r2SCAN+U+rVV10 run on Ga₂CoBr₆Cl₂ in C2/m, #12 finished: conventional cell volume (Z = 2) = 639.8 Å³, volume per atom = 29.08 Å³
r2SCAN meta-GGA run on SnHgCu₂TeS₃ in Cm, #8 finished: cell volume = 374.1 Å³, number of formula units Z = 2
r2SCAN+rVV10 run on Sc₄Se₅S in F222, #22 finished: cell volume = 1868 Å³, number of atoms in the cell = 80
PET-OMAD-S (machine-learned potential) run on Cu₂PtRh in R3m, #160 finished: unit cell volume (hexagonal axes) = 156.2 Å³, number of atoms in the cell = 12